BaTiV2O8 in P-3m1 was studied in r2SCAN (remark: without LO-TO splitting), where its top zone-centre optical mode equals 988 cm⁻¹.
Within PET-OMat-S (machine-learned potential), corundum vanadium trioxide (biaxially strained by -1% in the (11-20) plane) (remark: doubtful: it relaxed to a cell whose proportions differ from the given one's by over 8%; without LO-TO splitting) is found to have a top zone-centre optical mode of 666 cm⁻¹.
In experiments on TlBr (Pm-3m), the zone-centre TO phonon is 43 cm⁻¹ (table mostly at 300 K). NaCl-type thallous bromide was studied in PBEsol+SOC (remark: without LO-TO splitting), where its top zone-centre optical mode equals 57 cm⁻¹.
HgZnTe2 in I-42d (4.5 GPa) was studied in LDA (remark: without LO-TO splitting), where its top zone-centre optical mode equals 236 cm⁻¹.
ZnTeO3 in Pbca was studied in r2SCAN (remark: without LO-TO splitting), where its top zone-centre optical mode equals 784 cm⁻¹.
Mg4HgSe2Te3 in Imm2 was studied in PBEsol (remark: without LO-TO splitting), where its top zone-centre optical mode equals 290 cm⁻¹.
MgLi2SiTe4 in I-42m (+2% uniaxial strain parallel to [100]) was studied in PBEsol (remark: without LO-TO splitting), where its top zone-centre optical mode equals 378 cm⁻¹.
Within LDA, MnFeHfGe2 in I-4m2 (remark: without LO-TO splitting) is found to have a top zone-centre optical mode of 324 cm⁻¹.
Within SevenNet-l3i5+D3(BJ) (machine-learned potential), AcCuTeO6 in P312 (remark: without LO-TO splitting) is found to have a top zone-centre optical mode of 664 cm⁻¹.
YNi2Al3 in P6/mmm was studied in r2SCAN (remark: without LO-TO splitting), where its top zone-centre optical mode equals 369 cm⁻¹.
SrGa4 in I4/mmm was studied in PBEsol (remark: without LO-TO splitting), where its top zone-centre optical mode equals 226 cm⁻¹.
Within HSE06, Fe2BiSbO8 in Immm (+1.6% uniaxial strain parallel to [100]) (remark: without LO-TO splitting) is found to have a top zone-centre optical mode of 740 cm⁻¹.
Within r2SCAN, Mg2Sc2Ni in I4/mmm (-1% biaxial strain in the (001) plane) (remark: without LO-TO splitting) is found to have a top zone-centre optical mode of 277 cm⁻¹.
Mn2CrV3(PO4)6 in P1 was studied in r2SCAN+U (remark: without LO-TO splitting), where its top zone-centre optical mode equals 1225 cm⁻¹.
Pb2SeTe in Pmm2 (+2.4% uniaxial strain parallel to [010]) was studied in LDA (remark: without LO-TO splitting), where its top zone-centre optical mode equals 93 cm⁻¹.
BiInGeO5 in C2/c was studied in r2SCAN (remark: has imaginary modes; without LO-TO splitting), where its top zone-centre optical mode equals 779 cm⁻¹.
Within LDA, ZrAgIn in F-43m (remark: without LO-TO splitting) is found to have a top zone-centre optical mode of 196 cm⁻¹.
Within PET-OMAD-S (machine-learned potential), CsCl-type ruthenium monosilicide in Pm-3m (remark: without LO-TO splitting) is found to have a top zone-centre optical mode of 241 cm⁻¹.
RbScHBP2O9 in P-1 was studied in r2SCAN (remark: without LO-TO splitting), where its top zone-centre optical mode equals 3709 cm⁻¹.
Within PBEsol, Mg5ZrPd3Zn3 in Imm2 (remark: without LO-TO splitting) is found to have a top zone-centre optical mode of 282 cm⁻¹.
Within r2SCAN, ZrGeSb in P4/nmm (remark: without LO-TO splitting) is found to have a top zone-centre optical mode of 213 cm⁻¹.
MnFeAl2 in P4/mmm (biaxially strained by +1% in the (100) plane) was studied in PBEsol (remark: without LO-TO splitting), where its top zone-centre optical mode equals 346 cm⁻¹.
BaAu2GeS4 in I222 was studied in r2SCAN+rVV10 (remark: without LO-TO splitting), where its top zone-centre optical mode equals 375 cm⁻¹.
Within HISS, ScHf2Rh3 in P4/mmm (remark: without LO-TO splitting) is found to have a top zone-centre optical mode of 257 cm⁻¹.
BaSr3Ti4O12 in I4mm was studied in r2SCAN (remark: has imaginary modes; without LO-TO splitting), where its top zone-centre optical mode equals 792 cm⁻¹.
Sn7C in Pmm2 (-0.75% uniaxial strain parallel to [001]) was studied in r2SCAN (remark: without LO-TO splitting), where its top zone-centre optical mode equals 501 cm⁻¹.
Within rVV10, Au2ClF3 in C2 (remark: without LO-TO splitting) is found to have a top zone-centre optical mode of 440 cm⁻¹.
Within HSE06, Ni3Sn in P63/mmc (biaxially strained by -0.8% in the (10-10) plane) (remark: without LO-TO splitting) is found to have a top zone-centre optical mode of 273 cm⁻¹.
In5AsSb4 in R3m was studied in PBEsol (remark: without LO-TO splitting), where its top zone-centre optical mode equals 203 cm⁻¹.
CsAsOF4 in P21/c was studied in r2SCAN (remark: without LO-TO splitting), where its top zone-centre optical mode equals 760 cm⁻¹.
Within PBEsol, NaCuC2 in P4/mmm (remark: without LO-TO splitting) is found to have a top zone-centre optical mode of 1967 cm⁻¹.
W7O18(PO4)2 in P321 was studied in r2SCAN+U (remark: without LO-TO splitting), where its top zone-centre optical mode equals 1339 cm⁻¹.